First-principles data

With r2SCAN with HSE06 band edges, we obtain for a missing gallium atom in CuPt-ordered GaAs0.5P0.5 (site 3a: 0 0 0) (remark: further charges may be stable) a (3+/-) defect level above the top of the valence band of 0.34 eV, a (3+/-) defect level below the bottom of the conduction band of 1.52 eV, a (-/2-) defect level above the top of the valence band of 0.51 eV, a (-/2-) defect level below the bottom of the conduction band of 1.34 eV, a (2-/3-) defect level above the top of the valence band of 0.88 eV and a (2-/3-) defect level below the bottom of the conduction band of 0.97 eV.

With r2SCAN, we obtain for Ta3NbSn (C2/c) a computed energy band gap of 0.00 eV.

With r2SCAN+U, we obtain for monoclinic LaY3Cr4O12 (No. 6) a magnetic moment of 0.00 μB/atom.

Calculations on rhombohedral RhIr4 (No. 166) with r2SCAN yield a N(EF) with SOC of 1.00 per eV per atom and an atomisation energy per atom including spin-orbit effects of 6.18 eV atom⁻¹.

Calculations on rhombohedral NaAg2YCl6 (No. 148) with LDA yield a formation energy from the elements of -1.61 eV atom⁻¹.

Calculations on cubic LiAgPo (No. 216) with r2SCAN+rVV10 yield an electron effective mass of 0.03 m₀.

With r2SCAN, we obtain for the tetragonal Ti2GaSb3(001) surface (No. 115) a specific surface energy of 0.83 J m⁻².

Calculations on rhombohedral CuFe(PO4)2 (No. 146) with r2SCAN+U yield a B/G of 2.90, a longitudinal wave speed cL of 7.29 km s⁻¹, a transverse acoustic velocity of 3.54 km s⁻¹, an average speed of sound of 3.98 km s⁻¹, a ΘD of 521 K and a minimum lattice thermal conductivity κ_min of 1.5 W/(m·K).

With r2SCAN+rVV10, we obtain for the Ta(110)/ZrO2(111) (baddeleyite type) interface (remark: this method failed a lab check: a work of adhesion's change between two substrates) a work of separation W_sep of 2.38 J m⁻², an adhesion energy Wad (capped at twice the metal's surface energy) of 2.38 J m⁻² and an equilibrium contact angle of 100 degrees.

Calculations on rhombohedral Li3EuMnN3 (No. 148) with r2SCAN yield an average partial charge on lithium by Bader partitioning of 0.86 e, an average partial charge on europium by Bader partitioning of 1.51 e, an average partial charge on manganese by Bader partitioning of 1.15 e and an average partial charge on nitrogen by Bader partitioning of -1.75 e.

Calculations on a chemically disordered alloy of LaV0.125Ti0.875O3 (No. 14) with r2SCAN+U yield an average V–O nearest-neighbor distance of 2.10 Å and an average Ti–O nearest-neighbor distance of 2.04 Å.

Calculations on monoclinic Co3Ni2Rh2 (No. 12) with r2SCAN yield an electric field gradient (EFG) Vzz at nickel nuclei of -0.63 ×10²¹ V/m², an asymmetry parameter of the electric field gradient at Ni of 0.48, an abs(CQ) for Ni of 2.48 MHz, a highest-frequency Ni NQR line of 1.29 MHz, an electric field gradient (EFG) Vzz at rhodium nuclei of -1.23 ×10²¹ V/m² and an asymmetry parameter of the electric field gradient at Rh of 0.41.